With DFT-r2SCAN, we obtain for ordered Sn<sub>0.25</sub>Ge<sub>0.75</sub> (space group P3m1, trigonal) a conventional cell volume (4 atoms) of 103.2 Å³. With PBEsol0, we obtain for ordered Sc<sub>0.4</sub>In<sub>0.4</sub>Al<sub>0.2</sub>N (space group R3m, rhombohedral) a unit cell volume (hexagonal axes, 30 atoms) of 328.3 Å³. With SevenNet-l3i5 (machine-learned potential), we obtain for intermetallic Ti<sub>2</sub>Pt<sub>12</sub>ZnGa (space group I4/mmm, tetragonal) a cell volume V (Z = 2) of 491.3 Å³. Calculations on K2PrBiS4 (space group P2/m) with r²SCAN+rVV10 yield a unit cell volume of 218.9 Å³, a number of atoms in the cell of 8 and a volume per atom of 27.36 Å³. With DFT-PBEsol, we obtain for Al<sub>3</sub>SbAs<sub>2</sub> (space group P3m1, trigonal) a unit-cell volume (Z = 1) of 149.9 Å³. With DFT-PBEsol, we obtain for ordered SrCl<sub>0.4</sub>Br<sub>1.6</sub> (space group P4/n, tetragonal) a unit cell volume of 893.5 Å³ and a number of atoms in the cell of 30. With r²SCAN+SOC, we obtain for intermetallic Mg<sub>2</sub>LaY<sub>3</sub> (space group P4/mmm, tetragonal) a cell volume V (6 atoms) of 182.3 Å³ and a volume per atom of 30.39 Å³. With DFT-r2SCAN, we obtain for Cd<sub>2</sub>HgSTe<sub>2</sub> (space group Imm2, orthorhombic) a cell volume V (12 atoms) of 383.0 Å³ and a volume per atom of 31.92 Å³. With DFT-r2SCAN, we obtain for intermetallic Mg<sub>3</sub>Zn<sub>2</sub>Ga (space group P4/mmm, tetragonal) a unit cell volume of 106.8 Å³, a number of formula units Z of 1 and a volume per atom of 17.80 Å³. With MACE-MPA-0 (machine-learned potential), we obtain for AcAgSeO<sub>6</sub> (space group P312, trigonal) a unit cell volume of 131.0 Å³ and a number of formula units Z of 1. With DFT-r2SCAN, we obtain for Mg2RuGa (space group P63/mmc) a unit cell volume (8 atoms) of 140.1 Å³ and a volume per atom of 17.51 Å³. Calculations on the magnesium cadmium zinc telluride MgCdZn<sub>2</sub>Te<sub>4</sub> (space group R3m, rhombohedral) with r²SCAN+D3(BJ)-ATM yield a cell volume (hexagonal axes) of 745.0 Å³ and a number of formula units Z of 3. Calculations on intermetallic BaCuSn<sub>2</sub> (space group Cmcm, orthorhombic) with DFT-r2SCAN yield a cell volume V of 437.8 Å³ and a number of atoms in the cell of 16. Calculations on GeHfO<sub>4</sub> (space group P6<sub>3</sub>mc, hexagonal) with DFT-PBE yield a unit cell volume of 308.1 Å³ and a number of atoms in the cell of 12. Calculations on intermetallic Zr<sub>4</sub>CoIr (space group I422, tetragonal) with DFT-PBEsol yield a cell volume of 224.1 Å³ and a number of atoms in the cell of 12. Calculations on intermetallic YZrCu<sub>2</sub>Ga<sub>2</sub> (space group P-6m2, hexagonal) with DFT (LDA) yield a unit cell volume of 101.8 Å³, a number of formula units Z of 1 and a volume per atom of 16.97 Å³.